Computed values

Ga$_{8}$P$_{3}$As$_{2}$Sb$_{3}$ [Pm]
functional: LDA
unit-cell volume: 374.2 Å³
number of atoms in the cell: 16

Sn3S2Se4 [C2/m]
functional: PBE+D3(BJ)
volume of the unit cell: 442.5 Å³
number of formula units Z: 2
volume per atom: 24.59 Å³

SnO [Pca2$_{1}$]
functional: rev-vdW-DF2
volume of the unit cell (8 atoms): 155.9 Å³

Ca2Zn15Al2 [R-3m]
functional: r²SCAN
conventional cell volume (hexagonal axes, Z = 3): 909.7 Å³
volume per atom: 15.96 Å³

YPSe$_{4}$ [P-1]
functional: r2SCAN+D3(BJ)
conventional cell volume (12 atoms): 323.0 Å³

Ce$_{4}$Ni$_{3}$N$_{7}$ [Immm]
functional: r2SCAN+rVV10
unit cell volume: 346.1 Å³
number of formula units Z: 2

Ca$_{5}$Y$_{2}$O$_{8}$ [Immm]
functional: r²SCAN
unit cell volume (Z = 2): 441.6 Å³

BaAg$_{2}$MnV$_{2}$O$_{8}$ [P-3]
functional: r2SCAN+U
unit cell volume (Z = 1): 194.9 Å³

NaMgH$_{3}$ [Pm-3m]
functional: r²SCAN
unit cell volume: 56.05 Å³
number of formula units Z: 1

Zr$_{4}$MgSiC$_{2}$ [P-6m2]
functional: SevenNet-0 (machine-learned potential)
volume of the unit cell: 142.4 Å³
number of atoms in the cell: 8

Cs$_{2}$ZrAs$_{2}$O$_{6}$ [P-3m1]
functional: r²SCAN
volume of the unit cell: 206.0 Å³
number of formula units Z: 1
volume per atom: 18.73 Å³

NbMo$_{2}$O$_{8}$ [Cm]
functional: r2SCAN+U
cell volume V (Z = 2): 306.0 Å³

thortveitite-type Sc$_{2}$Si$_{2}$O$_{7}$
functional: rigid-ion Morse (force field)
cell volume V (Z = 2): 256.5 Å³

HgMgZn$_{2}$Te$_{4}$ [Pm]
functional: r²SCAN
unit cell volume: 250.6 Å³
number of formula units Z: 1

CsSb [P2$_{1}$/c]
functional: r²SCAN
cell volume (16 atoms): 767.8 Å³
volume per atom: 47.99 Å³

CoIn$_{3}$ [P4$_{2}$/mnm]
functional: r²SCAN
unit cell volume: 327.8 Å³
number of formula units Z: 4
volume per atom: 20.49 Å³

Fe3Co3Ni4 [P4mm]
functional: MEAM (force field)
cell volume: 113.2 Å³
number of atoms in the cell: 10
volume per atom: 11.32 Å³

MgSiAsP [I2$_{1}$2$_{1}$2$_{1}$]
functional: r²SCAN
unit-cell volume: 352.3 Å³
number of formula units Z: 4
volume per atom: 22.02 Å³

Hf$_{3}$ZrRu$_{4}$ [C2/m]
functional: r²SCAN
volume of the conventional unit cell: 542.5 Å³
number of formula units Z: 4
volume per atom: 16.95 Å³

TaWCSe2 [P3m1]
functional: rVV10
cell volume: 86.98 Å³
number of atoms in the cell: 5

Pd$_{6}$Ga$_{2}$Ge [P-62m]
functional: PBE
volume of the conventional unit cell: 138.8 Å³
number of atoms in the cell: 9
volume per atom: 15.42 Å³

InAsS$_{3}$ [Cmc2$_{1}$]
functional: r2SCAN+rVV10
cell volume V (Z = 4): 435.8 Å³
volume per atom: 21.79 Å³

Mg$_{2}$CdTe$_{3}$ [Cc]
functional: r²SCAN
unit cell volume (Z = 4): 820.6 Å³
volume per atom: 34.19 Å³

CaC2-type BaO$_{2}$
functional: r²SCAN
unit cell volume (6 atoms): 99.51 Å³

AgScGa [P6$_{3}$/mmc]
functional: r²SCAN
unit-cell volume (6 atoms): 110.1 Å³

Zr$_{2}$NiSi$_{2}$ [C2/m]
functional: r²SCAN
cell volume: 320.0 Å³
number of formula units Z: 4

Sc$_{2}$AlSiGe [Imm2]
functional: HSE06
cell volume: 179.8 Å³
number of atoms in the cell: 10

In5Bi3 [I4/mcm]
functional: PBEsol
unit cell volume (32 atoms): 892.8 Å³

Pd13Tl3 [Im-3m]
functional: r²SCAN
unit cell volume (32 atoms): 515.8 Å³

CdTl$_{4}$P$_{4}$S [R3m]
functional: optB86b-vdW
unit-cell volume (hexagonal axes): 825.9 Å³
number of formula units Z: 3

HfTi3Si4 [Pmc21]
functional: LDA
unit-cell volume (16 atoms): 237.1 Å³
volume per atom: 14.82 Å³

Li$_{2}$BaAsP [Fmm2]
functional: r²SCAN
unit cell volume (20 atoms): 425.0 Å³